Computed values

When Ca₂Mg₃ZnIn (P1̄) is calculated with PBEsol, the volume of the conventional unit cell (14 atoms) is 351.6 Å³.

We ran r²SCAN on VWGeSi₃ (P4mm) and found that its cell volume (Z = 1) is 80.55 Å³.

We ran r²SCAN on CaWO4 (I41/a) and found that its volume of the conventional unit cell is 311.5 Å³ and its number of formula units Z is 4.

We ran r²SCAN on Ca₃HoPd₄ (Im3̄m) and found that its unit cell volume (Z = 2) is 337.6 Å³.

When SrCaAlTaO₆ (F4̄3m) is calculated with r²SCAN+D3(BJ), the volume of the unit cell (40 atoms) is 457.7 Å³ and the volume per atom is 11.44 Å³.

When UMn₂ (Fd3̄m) is calculated with r²SCAN, the unit cell volume is 390.7 Å³, the number of atoms in the cell is 24 and the volume per atom is 16.28 Å³.

When B2 ScRu (Pm-3m) is calculated with vdW-DF3-opt2, the conventional cell volume (2 atoms) is 32.18 Å³.

When Tl₄Sb₃PS₄ (Cm) is calculated with PET-OMat-S (machine-learned potential), the cell volume (Z = 2) is 725.8 Å³.

When Sc2Mn2CoNi3 (Fmmm) is calculated with SevenNet-l3i5 (machine-learned potential) (remark: doubtful: it relaxed to a cell whose proportions differ from the given one's by over 8%), the volume of the unit cell (32 atoms) is 434.7 Å³.

When RbCO₂F (P2₁/m) is calculated with r²SCAN, the unit cell volume is 181.9 Å³ and the number of atoms in the cell is 10.

When InAl₂P₃ (P3m1) is calculated with LDA, the conventional cell volume is 104.5 Å³, the number of formula units Z is 1 and the volume per atom is 17.42 Å³.

When FePtRhGe (F4̄3m) is calculated with PBEsol, the volume of the unit cell (Z = 4) is 220.1 Å³.

We ran r²SCAN+U on Co4OBr6 (F-43m) and found that its unit-cell volume is 1174 Å³ and its number of formula units Z is 4.

When Na₃ScF₂Cl₄ (I4/mmm) is calculated with PBE, the unit cell volume (Z = 2) is 612.9 Å³ and the volume per atom is 30.64 Å³.

When CaCu₃Pt₄O₁₂ (Im3̄) is calculated with r²SCAN, the unit cell volume (40 atoms) is 422.4 Å³ and the volume per atom is 10.56 Å³.

When CrMnB₈ (P2/m) is calculated with r²SCAN, the unit-cell volume (Z = 1) is 72.50 Å³.

We ran r²SCAN+U on A-site-ordered perovskite CaCu₃Fe₄O₁₂ (Im3̄) and found that its volume of the conventional unit cell (40 atoms) is 396.0 Å³.

When YGa₄N₅ (R3m) is calculated with r²SCAN, the unit cell volume (hexagonal axes) is 365.7 Å³ and the number of atoms in the cell is 30.

When In₅P₃As₂ (I4̄m2) is calculated with LDA, the volume of the unit cell is 516.9 Å³ and the number of formula units Z is 2.

We ran PET-OMAD-S+D3(BJ) (machine-learned potential) on WMoS₂Se₂ (Pm) and found that its unit cell volume is 211.3 Å³ and its number of formula units Z is 2.

We ran PBE+D3(BJ) on TiSeTe (P3m1) and found that its unit cell volume is 68.56 Å³ and its number of atoms in the cell is 3.

We ran PBE+D3 on NaSb (P2₁/c) and found that its unit cell volume is 449.8 Å³ and its number of atoms in the cell is 16.

When Ti2SnC MAX phase (P63/mmc) is calculated with PBEsol, the unit cell volume (8 atoms) is 116.3 Å³ and the volume per atom is 14.54 Å³.

When InBr (Cmcm) is calculated with HSE06, the cell volume (Z = 4) is 270.8 Å³.